crystal; symmetry; system; functional; remark; result; lab value
double perovskite TmSr₂SbO₆; -; -; r2SCAN; -; "K/μ 1.81; compressional wave velocity 6.23 km s⁻¹; speed of sound (transverse waves) 3.52 km s⁻¹; average sound velocity 3.91 km s⁻¹; characteristic Debye temperature Θ 486 K; minimum lattice thermal conductivity κ_min 1.3 W/m·K"; -
trigonal GaIn₂La₃; P3̄m1; -; r2SCAN; -; "PDOS(EF) of lanthanum 5d orbitals per eV per atom of La 0.56; PDOS(EF) of lanthanum 4f orbitals per eV per atom of La 0.058; PDOS(EF) of indium 5s orbitals per eV per atom of In 0.033; PDOS(EF) of indium 5p orbitals per eV per atom of In 0.20; PDOS(EF) of gallium 4s orbitals per eV per atom of Ga 0.030; PDOS(EF) of gallium 4p orbitals per eV per atom of Ga 0.24"; -
monoclinic HfAg₃F₇; Cm; +2.4% uniaxial strain along [100]; PBEsol; doubtful; reciprocal of the direction-averaged inverse hole effective mass 7.012 m_e; -
Pb2CdSn3Se6; C2/m; -; PBEsol; -; "G_VRH 26.46 GPa; VRH-averaged elastic modulus E 67.97 GPa; isotropic Poisson ratio (VRH) 0.285; polycrystalline longitudinal sound velocity 3.521 km s⁻¹; S-wave velocity of the polycrystalline material 1.932 km s⁻¹"; -
monoclinic GeSeS; Pc; 1 + 1 superlattice; r2SCAN+D3(BJ); -; reciprocal of the direction-averaged inverse hole effective mass 0.548 m_e; -
NiWO4; P21/c; -; r2SCAN+U; -; formation energy per atom -1.85 eV atom⁻¹; NiWO4 (P2/c): formation enthalpy = -270.9 kcal/mol (298 K)
wurtzite BeSe; -; -; TASK; -; theoretical band gap 4.60 eV; BeSe (F-43m): band gap = 4.2 eV
tetragonal Pd₄Se; P4̄2₁c; -; r2SCAN; -; "average Bader charge of Pd 0.01 e; average Bader charge of Se -0.05 e"; -
Rb2KTcO4; I-4; at 10 GPa; PBEsol; -; lowest zone-center optical phonon frequency (negative if imaginary) 81.06 cm⁻¹; -
monoclinic Sn₃Zr₄Hf₂C₃; C2/c; -; r2SCAN; -; "minimum Hf–C interatomic distance 2.27 Å; minimum Zr–C interatomic distance 2.31 Å; minimum Hf–Sn interatomic distance 3.08 Å"; -
Sc5Mg; Cm; -; r2SCAN; -; "occupation n_3d per Sc atom 1.9; occupied Sc 3d band centre relative to EF -0.86 eV"; -
Cs2MnAuCl6; I4/mmm; -; HSE06; -; "theoretical direct band gap 1.29 eV; theoretical Eg^SOC 1.18 eV"; -
rhombohedral Ga₄InP₂As₃; R3m; -2.4% biaxial strain in the (0001) plane; r2SCAN+rVV10+SOC; -; "elastic strain energy 14.68 meV per atom; mean in-plane stress σ∥ (positive = tensile) -4.506 GPa"; -
orthorhombic Ga₄Ca₂Ba; Immm; -; r2SCAN; -; "PDOS(EF) of barium 5d orbitals per eV per atom of Ba 0.56; PDOS(EF) of calcium 3d orbitals per eV per atom of Ca 0.43; PDOS(EF) of gallium 4s orbitals per eV per atom of Ga 0.010; PDOS(EF) of gallium 4p orbitals per eV per atom of Ga 0.65"; -
ScTaB4; P6/mmm; -; r2SCAN; -; "closest B–B contact distance 1.78 Å; minimum Ta–B interatomic distance 2.45 Å; minimum Sc–B interatomic distance 2.50 Å"; -
orthorhombic ZnAgNaF₄; Imma; H interstitial (Hᵢ); r2SCAN with HSE06 band edges; -; "N_unpaired (q = +1) 0.00; N_unpaired (q = 0) 1; N_unpaired (q = -1) 0.00"; -
rhombohedral NiCo₃W₂Si₆; R3m; -; PBEsol; -; volume per atom 13.3 Å3/atom; -
Ag2GaBO4; I-4; -; r2SCAN; -; "in-plane (ab) electron effective mass 0.32 m_e; electron effective mass along the c axis 0.35 m_e"; -
tetragonal PdYbF₄; I4/mcm; -; r2SCAN; -; "principal component of the electric field gradient at the fluorine site -5.36 ×10²¹ V/m²; F quadrupolar asymmetry parameter ηQ 0.71"; -
Li2PdNpO6; R3; -; r2SCAN; -; "n-type DOS effective mass 2.7 m_e; 300 K effective density of conduction-band states NC 1.1e+20 per cm³; separation between the lowest conduction band and the next one of the same spin 0.43 eV; separation between the spin-up and spin-down conduction band minima 0.29 eV; hole DOS effective mass 19 m_e; valence-band effective DOS at 300 K 2.1e+21 per cm³"; -
sphalerite (ZnS); -; Sn atom occupying a Zn lattice site (SnZn), 1 in 16; HSE06; -; "theoretical maximum gap around the Fermi energy 1.885 eV; theoretical energy gap between occupied and unoccupied states 1.885 eV"; undoped ZnS (β, F-43m): band gap = 3.6 eV (0 K)
orthorhombic PdMg₂Ba; Cmcm; -; r2SCAN; -; "elastic stiffness constant C11 60.8 GPa; elastic stiffness constant C12 20.8 GPa; elastic stiffness constant C13 32.8 GPa; elastic stiffness constant C22 42.0 GPa; elastic stiffness constant C23 18.5 GPa; elastic stiffness constant C33 56.6 GPa"; -
orthorhombic CdPb₃S₄; Imma; -; r2SCAN; -; "ρ 7.079 g/cm³; mean distance to the closest neighbouring atom 2.765 Å; unit-cell parameter a 5.913 Å; cell length b 5.916 Å; unit cell dimension c 23.13 Å"; -
ZnCrTeO6; P-31c; -; r2SCAN; -; "rms atomic displacement of zinc per Cartesian direction at 0 K 0.046 Å; rms atomic displacement of chromium per Cartesian direction at 0 K 0.037 Å; rms atomic displacement of tellurium per Cartesian direction at 0 K 0.029 Å; rms atomic displacement of oxygen per Cartesian direction at 0 K 0.053 Å"; -
monoclinic Sn₄Ag₃Te₈; C2/m; -; r2SCAN+rVV10; -; volume per atom 28.7 Å3/atom; -
Rb2SbBr5; I4mm; -; HSE06; -; theoretical band gap 3.41 eV; -
orthorhombic Zn₆Mg₆Ca; Immm; -; r2SCAN; -; bulk modulus B 55 GPa; -
rhombohedral Co₈NbZr₃; R3m; -; r2SCAN; -; "ρ 8.46 g/cm³; energy above the convex hull of competing phases 58 meV per atom; cohesive energy of the solid 5.27 eV atom⁻¹; total density of states (TDOS) at EF 0.78 per eV per atom"; -
rhombohedral Al₃In₂AsSb₄; R3m; -; PBEsol+D3(BJ); -; volume per atom 29.1 Å3/atom; -
tetragonal Al₂ZnW; I4̄m2; -2% biaxial strain in the (001) plane; r2SCAN; -; lowest zone-center optical phonon frequency (negative if imaginary) 134.9 cm⁻¹; -
K2Bi8Se13; C2/m; -; Meep, on r2SCAN+rVV10 with the gap of HSE06; -; "ER of the wire-grid polarizer (WGP) at 193 nm 3.9 dB; wire-grid transmission for the passed polarisation at 193 nm 18 %"; -
MoS₂(0001) [P6₃/mmc]/CaO₂(001) [I4/mmm] heterojunction; -; -; r2SCAN+rVV10 with HSE06 band edges; -; "ΔEv (film relative to the substrate) 0.926 eV; ΔEc (film relative to the substrate) -2.74 eV"; -